ScGaI (P$\bar{3}$m1) was studied in r²SCAN+rVV10, where its cell volume per atom equals 25.8 Å^3/atom.
Within HSE06, Na$_3$ScTi$_2$Se$_6$ (C2/m) is found to have a theoretical direct band gap of 1.81 eV.
Within r²SCAN with HSE06 band edges, $\mathrm{Sn_{Te}}$ in P$_2$Te$_2$O$_9$ (Cc) (Wyckoff site 4a, x = 0.03, y = 0.47, z = 0.06) (remark: further charges may be stable) is found to have a number of unpaired electrons per defect of charge 0 of 0.00, a number of unpaired electrons per defect of charge -1 of 1 and a number of unpaired electrons per defect of charge -2 of 0.00.
ZnGaAlTe$_4$ (I$\bar{4}$) was studied in r²SCAN + spin-orbit coupling, where its Seebeck coefficient along a at zero doping and T = 900 K equals -84 μV/K and its thermopower S (undoped, c direction, 900 K) equals 33 μV/K.
Ba3Ag2As4 (C2/m) was studied in r²SCAN+rVV10, where its formation enthalpy equals -0.91 eV/atom.
YZnF$_5$ (C2/c) was studied in r2SCAN, where its m$_e$* equals 0.59 m₀.
Within r2SCAN, CuMg$_3$O$_4$ (Cmmm) is found to have a m$_e$* along a of 1.1 m₀, a conduction-band effective mass along c of 2.1 m₀ and an electron mass parallel to the b-axis of 5.4 m₀.
NiFBr (P2$_1$/m) was studied in PBEsol+DMFT, where its maximum long-time d-shell magnetic moment in the paramagnetic phase equals 1.906 μB and its maximum equal-time d-shell moment equals 1.931 μB.
Holes in Ba8ZrTi7O24 (I4mm) was studied in HSE06 + spin-orbit coupling, where its S (300 K, doping 1e+18 cm⁻³) equals 637 μV/K, its S (300 K, doping 1e+19 cm⁻³) equals 439 μV/K, its S (300 K, doping 1e+20 cm⁻³) equals 246 μV/K and its S (300 K, doping 1e+21 cm⁻³) equals 76 μV/K.
Within r2SCAN, amorphous Zr-B-Si alloy (17 at.% B and 9 at.% Si, balance Zr) (remark: a learned potential made the glass; this method failed its lab check) is found to have a total thermal conductivity at 100 K of 1.74 W m-1 K-1, a total thermal conductivity at 150 K of 2.45 W m-1 K-1, a total thermal conductivity at 200 K of 3.13 W m-1 K-1, a total thermal conductivity at 250 K of 3.81 W m-1 K-1, a total thermal conductivity at 400 K of 5.81 W m-1 K-1 and a total thermal conductivity at 500 K of 7.16 W m-1 K-1.
Within r²SCAN+rVV10, PtCoO$_2$(0001) on a Pd$_3$P$_2$S$_8$(0001) substrate is found to have a shortest film–substrate distance of 2.11 Å and an interface dipole barrier of 0.09 eV.
Within r2SCAN, HfSnO$_3$ (R$\bar{3}$) is found to have a G of 21 GPa and an E of 50 GPa.
Within r²SCAN+rVV10, OsSe$_2$Br$_{12}$ (C2/m) is found to have a m$_h$ at 2° to [100] of 4.0 m₀ and a hole mass along the b-axis of 8.6 m₀.
CuZn/ZnO(000$\bar{1}$) was studied in r2SCAN, where its interfacial energy σ equals 1.10 J/m².
Within r2SCAN, MgTiPd$_6$ (P4/mmm) is found to have a wavelength of the reflectance dip of 400 nm and a reflectivity at the dip wavelength of 61 %.
Within PBE0, the $\mathrm{Al_{Sc}}$–$\mathrm{Al_{Sc}}$ pair in cubic Sc$_2$O$_3$ (Ia$\bar{3}$) is found to have a transition level ε(0/+) measured from the VBM of 1.22 eV and a transition level ε(-/0) measured from the VBM of 5.96 eV.
Within PBEsol, a (001)-oriented surface of FeCo$_4$Ni$_7$ (P$\bar{1}$) (film thickness 18.0 Å) is found to have an E$_{surf}$ of 2.45 J/m².
CaGaO(BO$_3$) (Ccc2) (calculated at 600 K) was studied in r2SCAN, where its κ$_L$,a equals 1.9 W m-1 K-1, its lattice thermal conductivity along [010] equals 1.7 W m-1 K-1 and its LTC along the c-axis equals 2.2 W m-1 K-1.
$\mathrm{N_{O}}$ in Ba$_2$Sn$_3$O$_8$ (C2/m) (4i site at (0.09, 0, 0.4), under the growth conditions most favorable for the defect) was studied in r²SCAN with HSE06 band edges, where its E$_{form}$ (E$_F$ at midgap) equals 3.09 eV.
Within r2SCAN, In$_2$Al$_3$As$_3$P$_2$ (Imm2) (at p = 4 GPa) is found to have a cell volume per atom of 22.8 Å^3/atom.
SrAuCuSi$_2$ (I$\bar{4}$m2) (uniaxially strained by -0.8% along [001]) was studied in optB88-vdW, where its cell volume per atom equals 18.9 Å^3/atom.
Within PBE+D3, Cs$_2$CdGe$_3$S$_8$ (P2$_1$2$_1$2$_1$) is found to have a formation enthalpy of -0.74 eV/atom.
Within r2SCAN, ZnMoN2 (P63/mmc) is found to have an upper limit of the phonon spectrum of 739 cm^-1, a mean vibrational frequency of 378 cm^-1, a Debye temperature from the mean lattice vibrational frequency of 725 K, a largest gap in the vibrational density of states (VDOS) of 103 cm^-1, an E$_{ZPE}$ of 70.3 meV/atom and a specific heat c$_v$ at 298 K of 0.392 J/(g K).
ZrHf2Se5S (Cm) was studied in r2SCAN (remark: doubtful), where its m$_e$* equals 0.53 m₀.
Valence-band holes in hexagonal Pr(OH)$_3$ was studied in HSE06, where its peak relaxation-time-normalized power factor at room temperature equals 5.0 ×10¹⁰ W/(m K² s), its peak relaxation-time-normalized power factor at 600 K equals 16 ×10¹⁰ W/(m K² s) and its peak relaxation-time-normalized power factor at 900 K equals 26 ×10¹⁰ W/(m K² s).
Within r2SCAN, AgCuGa$_2$O$_4$ (P$\bar{6}$m2) is found to have a bulk modulus B of 167 GPa.
Within r²SCAN with HSE06 band edges, La$_3$Pd on a ZrO$_2$ substrate (remark: a learned potential made the glass; doubtful) is found to have a p-type SBH of 4.345 eV.
Sc$_6$MnAl$_2$ (P$\bar{6}$2m) was studied in r2SCAN, where its theoretical band gap equals 0.00 eV.
ZrGeSe3S (Cmc2_1) (at 300 K) was studied in r²SCAN+rVV10, where its phonon frequency at 50% of cumulative κ$_{lat}$ (grain size 100 nm) equals 62 cm^-1 and its phonon frequency at 90% of cumulative κ$_{lat}$ (grain size 100 nm) equals 125 cm^-1.
N-type conduction in Rb$_2$KRhF$_6$ (Fm$\bar{3}$m) was studied in r²SCAN + spin-orbit coupling, where its peak relaxation-time-normalized power factor at room temperature equals 15 ×10¹⁰ W/(m K² s), its peak relaxation-time-normalized power factor at 600 K equals 17 ×10¹⁰ W/(m K² s) and its peak relaxation-time-normalized power factor at 900 K equals 14 ×10¹⁰ W/(m K² s).
Within r²SCAN+rVV10, EuZnCl$_4$ (I4$_1$/a) is found to have an occupation n_3p per Cl atom of 5.5 and a mean energy of the filled chlorine 3p states measured from the valence band edge of -5.32 eV.
Within PET-OMat-S (machine-learned potential), MnFe$_2$Pt$_2$Pd (P4/mmm) is found to have a formation enthalpy of -0.21 eV/atom.